Calculated properties

SrCaZr2O6 in P4/mmm was studied in MACE-MPA-0 (machine-learned potential), where its cell volume V equals 145.9 Å³ and its number of atoms in the cell equals 10.
hafnium rhodium germanide (HfRh6Ge4) in P-6m2, No. 187 was studied in r2SCAN, where its cell volume V (Z = 1) equals 164.9 Å³.
radium lutetium bismuth oxide (Ra2LuBiO6) in Fm-3m, No. 225 was studied in r2SCAN, where its cell volume V equals 639.7 Å³ and its number of formula units Z equals 4.
Within r²SCAN+rVV10, C6H14N4O6 in P2_1/c, No. 14 is found to have a cell volume V of 496.2 Å³ and a number of formula units Z of 2.
Ta2VCN2 in Amm2, No. 38 was studied in PBEsol, where its cell volume V (Z = 2) equals 130.8 Å³.
Within r²SCAN+rVV10, Ga4SeS3 in P6_3/mmc, No. 194 is found to have a cell volume V of 715.8 Å³, a number of formula units Z of 4 and a volume per atom of 22.37 Å³.
Within HSE06, Lu2Si2S7 in C2/m, No. 12 is found to have a cell volume V (Z = 2) of 521.6 Å³ and a volume per atom of 23.71 Å³.
LuScS2Br2 in Pmm2, No. 25 was studied in MACE-MPA-0+D3(BJ) (machine-learned potential), where its cell volume V (6 atoms) equals 159.1 Å³.
Within r2SCAN, lithium iron oxide (LiFe3O5) in P2_1, No. 4 is found to have a cell volume V of 232.0 Å³ and a number of formula units Z of 2.
Within HSE06, the Zr-Pt-Cd compound ZrPtCd2 in Fm-3m, No. 225 is found to have a cell volume V of 297.0 Å³ and a number of atoms in the cell of 16.
Within r²SCAN+rVV10, KAgMgTe2 in P2/m is found to have a cell volume V (10 atoms) of 309.1 Å³ and a volume per atom of 30.91 Å³.
Within r2SCAN, LTO La2NiO4 is found to have a cell volume V of 381.3 Å³ and a number of atoms in the cell of 28.
Within PET-OMat-S (machine-learned potential), WMoN2 in Pmm2 is found to have a cell volume V of 41.06 Å³, a number of atoms in the cell of 4 and a volume per atom of 10.26 Å³.
erbium ruthenium silicide (ErRuSi) in Pnma, No. 62 was studied in r2SCAN, where its cell volume V equals 208.7 Å³ and its number of atoms in the cell equals 12.
YTi2S4I in P4/mmm was studied in PET-OMAD-S (machine-learned potential), where its cell volume V (Z = 1) equals 197.2 Å³.
AlB3Sb4 in C2/m, No. 12 was studied in r²SCAN+D3(BJ), where its cell volume V equals 640.0 Å³ and its number of atoms in the cell equals 32.
Within PET-OMat-S (machine-learned potential), the Pd-Ag-Sn compound Pd3Ag2Sn in Cmmm, No. 65 is found to have a cell volume V of 203.5 Å³ and a number of formula units Z of 2.
the Mn-Co-Ni compound Mn4CoNi3 in Fmm2, No. 42 was studied in MEAM (force field), where its cell volume V equals 373.4 Å³, its number of formula units Z equals 4 and its volume per atom equals 11.67 Å³.
vanadium tungsten oxide (VWO4) in Pmc2_1, No. 26 was studied in r2SCAN, where its cell volume V equals 139.0 Å³ and its number of formula units Z equals 2.
Within PET-OMat-S (machine-learned potential), TiWAl2 in Pmmm is found to have a cell volume V (Z = 1) of 62.82 Å³.
Within rev-vdW-DF2, LiO2Br in Cmcm, No. 63 is found to have a cell volume V (16 atoms) of 236.1 Å³.
Y2O2Se in P-3m1, No. 164 was studied in PBE, where its cell volume V equals 87.77 Å³ and its number of atoms in the cell equals 5.
Ca3CdHg2 in P-3m1 was studied in LDA, where its cell volume V equals 149.0 Å³, its number of formula units Z equals 1 and its volume per atom equals 24.84 Å³.
Within MACE-MPA-0 (machine-learned potential), CoNi4Si10 in R-3m is found to have a cell volume V (hexagonal axes, 45 atoms) of 600.3 Å³.
Within PBEsol, Rb2CsNbO4 in I-42m is found to have a cell volume V (Z = 2) of 391.7 Å³.
Pb2SnSSe2 in I4mm, No. 107 was studied in r2SCAN, where its cell volume V equals 338.5 Å³, its number of formula units Z equals 2 and its volume per atom equals 28.21 Å³.
Rb2ThCl4IBr in Cm, No. 8 was studied in MS0, where its cell volume V (18 atoms) equals 665.7 Å³.
Sn4S2TeSe in Pm was studied in rVV10, where its cell volume V equals 232.6 Å³ and its number of formula units Z equals 1.
Within PBEsol, the Mg-Zr-Ir-Cu compound MgZrIrCu in F-43m, No. 216 is found to have a cell volume V (16 atoms) of 256.4 Å³.
Within r2SCAN, CaSnSiO5 in P-1, No. 2 is found to have a cell volume V (16 atoms) of 195.7 Å³ and a volume per atom of 12.23 Å³.
Within r²SCAN+rVV10, WNBr3 in P-1 is found to have a cell volume V (20 atoms) of 552.4 Å³.
Within PBEsol, ordered Ga0.5Al0.5As0.5Sb0.5 in Pmc2_1, No. 26 is found to have a cell volume V (8 atoms) of 205.4 Å³ and a volume per atom of 25.68 Å³.